First-principles data

BaCu2MnBr8 (space group C2/m) was studied in r²SCAN+U+rVV10, where its distance to the convex hull equals 104 meV/atom and its density equals 4.45 g/cc.

SrCaLaBiO6 (space group Pc) was studied in r²SCAN, where its distance to the convex hull equals 0.0 meV/atom, its cohesive energy per atom equals 5.36 eV/atom, its density equals 6.37 g/cc and its formation energy E_f calculated with spin–orbit coupling (SOC) equals -2.600 eV/atom.

Y3Ga3Cr2O12 (space group Ia-3d) was studied in r²SCAN+U, where its distance to the convex hull equals 0.0 meV/atom and its density equals 5.53 g/cc.

Within r²SCAN, NpAs (space group Fm-3m) is found to have a distance to the convex hull of 0.0 meV/atom, a cohesive energy per atom of 5.02 eV/atom, a density of 9.88 g/cc and a formation energy E_f calculated with spin–orbit coupling (SOC) of -1.342 eV/atom.

Within r²SCAN, K3AgHf3S8 (space group R-3m) is found to have a distance to the convex hull of 67 meV/atom, a cohesive energy per atom of 4.76 eV/atom, a density of 4.64 g/cc and a formation energy E_f calculated with spin–orbit coupling (SOC) of -1.550 eV/atom.

YSiTe3 (space group P-31m) was studied in r²SCAN+rVV10, where its distance to the convex hull equals 7 meV/atom, its cohesive energy per atom equals 4.24 eV/atom, its density equals 5.00 g/cc and its formation energy E_f calculated with spin–orbit coupling (SOC) equals -0.896 eV/atom.

Within r²SCAN+rVV10, SrPb5Br12 (space group C2/m) is found to have a distance to the convex hull of 42 meV/atom, a cohesive energy per atom of 3.20 eV/atom, a density of 5.44 g/cc and a formation energy E_f calculated with spin–orbit coupling (SOC) of -1.161 eV/atom.

Within r²SCAN, Cs2Nb3O5F7 (space group C2/c) is found to have a distance to the convex hull of 0.0 meV/atom, a cohesive energy per atom of 5.62 eV/atom and a density of 4.14 g/cc.

Within r²SCAN, RbAmO2(CO3) (space group P63/mmc) is found to have a distance to the convex hull of 10 meV/atom, a cohesive energy per atom of 5.28 eV/atom, a density of 5.80 g/cc and a formation energy E_f calculated with spin–orbit coupling (SOC) of -2.213 eV/atom.

Within r²SCAN+U, Tl2FeSnF6 (space group Pmmn) is found to have a distance to the convex hull of 62 meV/atom, a density of 6.41 g/cc and a formation energy E_f calculated with spin–orbit coupling (SOC) of -2.180 eV/atom.

Within r²SCAN+rVV10, BaPbMnSe3 (space group Cmcm) is found to have a distance to the convex hull of 54 meV/atom, a cohesive energy per atom of 4.11 eV/atom, a density of 6.04 g/cc and a formation energy E_f calculated with spin–orbit coupling (SOC) of -1.256 eV/atom.

molybdenyl nitrate (MoO2(NO3)2) (space group P21/c) was studied in r²SCAN+rVV10, where its distance to the convex hull equals 0.0 meV/atom, its cohesive energy per atom equals 4.39 eV/atom and its density equals 2.89 g/cc.

Within r²SCAN, NaAcOSe (space group P4/nmm) is found to have a distance to the convex hull of 16 meV/atom, a cohesive energy per atom of 5.05 eV/atom, a density of 6.28 g/cc and a formation energy E_f calculated with spin–orbit coupling (SOC) of -2.558 eV/atom.

PbGa2Se2S2 (space group Cccm) was studied in r²SCAN+rVV10, where its distance to the convex hull equals 16 meV/atom, its cohesive energy per atom equals 3.71 eV/atom, its density equals 5.48 g/cc and its formation energy E_f calculated with spin–orbit coupling (SOC) equals -0.707 eV/atom.

Within r²SCAN+U, K2NpO2Br4 (space group C2/m) is found to have a distance to the convex hull of 54 meV/atom and a density of 4.18 g/cc.

TlMnSn2Cl8 (space group P-1) was studied in r²SCAN+U+rVV10, where its distance to the convex hull equals 122 meV/atom, its density equals 4.04 g/cc and its formation energy E_f calculated with spin–orbit coupling (SOC) equals -1.157 eV/atom.

Th2Np2N7 (space group Fd-3m) was studied in r²SCAN, where its distance to the convex hull equals 0.0 meV/atom, its cohesive energy per atom equals 6.47 eV/atom, its density equals 10.75 g/cc and its formation energy E_f calculated with spin–orbit coupling (SOC) equals -1.604 eV/atom.

BaEu2V2O8 (space group R-3m) was studied in r²SCAN, where its distance to the convex hull equals 18 meV/atom, its cohesive energy per atom equals 6.07 eV/atom and its density equals 6.05 g/cc.

Within r²SCAN+rVV10, NaSCN·2H2O (space group P-1) is found to have a distance to the convex hull of 90 meV/atom, a cohesive energy per atom of 4.00 eV/atom and a density of 1.59 g/cc.

Within r²SCAN+rVV10, K2LiEuCl6 (space group Fm-3m) is found to have a distance to the convex hull of 73 meV/atom, a cohesive energy per atom of 3.64 eV/atom and a density of 2.76 g/cc.

Within r²SCAN+rVV10, NpGe2F8 (space group C2/m) is found to have a distance to the convex hull of 87 meV/atom, a cohesive energy per atom of 4.79 eV/atom, a density of 5.61 g/cc and a formation energy E_f calculated with spin–orbit coupling (SOC) of -2.961 eV/atom.

MgPdF6 (space group P-31c) was studied in r²SCAN, where its distance to the convex hull equals 8 meV/atom, its cohesive energy per atom equals 3.74 eV/atom and its density equals 4.33 g/cc. Experimentally, MgPdF6 (LiSbF6 type, R-3) has a density of 4.21 g/cm³ (X-ray).

Within r²SCAN, CsNaThO3 (space group P21/m) is found to have a distance to the convex hull of 64 meV/atom, a cohesive energy per atom of 5.41 eV/atom, a density of 5.61 g/cc and a formation energy E_f calculated with spin–orbit coupling (SOC) of -2.704 eV/atom.

Within r²SCAN+rVV10, Fr5AgO2Te (space group P4/mmm) is found to have a distance to the convex hull of 27 meV/atom, a density of 6.33 g/cc and a formation energy E_f calculated with spin–orbit coupling (SOC) of -1.081 eV/atom.